crystal  space group  functional  result
ReMo7Mg23CuN32  Cm  r2SCANh  volume of the conventional unit cell 1623 Å³; number of formula units Z 2
Nb2Ag2S5  C2/m  r2SCAN+rVV10  unit cell volume (Z = 4) 699.8 Å³
B3 AlAs  -  DFT-PBEsol  volume of the unit cell (8 atoms) 183.7 Å³; volume per atom 22.97 Å³
CuIrMoW  Pmm2  DFT-PBE  unit cell volume (4 atoms) 58.31 Å³
V4UP2  P4_2/mnm  DFT-r2SCAN  volume of the unit cell (14 atoms) 207.2 Å³
KCuHgC3N3  C2/m  r2SCAN+rVV10  unit-cell volume (36 atoms) 645.1 Å³; volume per atom 17.92 Å³
LaLuB8  Pmc2_1  MACE-MPA-0 (machine-learned potential)  cell volume 209.5 Å³; number of atoms in the cell 20
PtBaGe3  I4mm  DFT-HSE06  unit cell volume (10 atoms) 214.9 Å³
Ni5CoSi6  Pmm2  DFT-r2SCAN  cell volume (12 atoms) 135.0 Å³; volume per atom 11.25 Å³
GaIn3P4  P-43m  DFT (LDA)  volume of the conventional unit cell (8 atoms) 187.4 Å³
α-O  C2/m  HSE06+D3  conventional cell volume (4 atoms) 75.51 Å³
Ti5Sc  P-62m  vdW-DF  cell volume V 112.5 Å³; number of atoms in the cell 6
L12 PdCu3  Pm-3m  DFT-PBE  volume of the unit cell (Z = 1) 51.33 Å³
AlInP2  C2/m  DFT-HSE06  volume of the conventional unit cell 145.6 Å³; number of atoms in the cell 8; volume per atom 18.21 Å³
Cd4SeTe3  C2/m  DFT-r2SCAN  unit cell volume 432.1 Å³; number of atoms in the cell 16
CuCo  P-6m2  DFT-PBE  unit cell volume (2 atoms) 22.96 Å³
MnFe2Si  Fm-3m  DFT-r2SCAN  unit cell volume 172.8 Å³; number of atoms in the cell 16
Al5InP4Sb2  P3m1  DFT-PBEsol  volume of the conventional unit cell (12 atoms) 284.9 Å³
SiO2  Cmce  MACE-MPA-0 (machine-learned potential)  unit-cell volume 848.6 Å³; number of formula units Z 16
Pd3Pt3Si2  Pmmm  MACE-MPA-0 (machine-learned potential)  unit cell volume (8 atoms) 117.1 Å³
Cs2Ag3TeBr3  P21  DFT-r2SCAN  conventional cell volume (Z = 2) 596.7 Å³; volume per atom 33.15 Å³
Hg2Tl2RbCsS4  P2  DFT-PBEsol  conventional cell volume 333.8 Å³; number of atoms in the cell 10
RuAuF7  P2_1/c  r2SCAN+rVV10  unit-cell volume (Z = 4) 489.2 Å³; volume per atom 13.59 Å³
FeNi3Na4O8  R-3m  r2SCAN+U  cell volume V (hexagonal axes, Z = 3) 483.8 Å³; volume per atom 10.08 Å³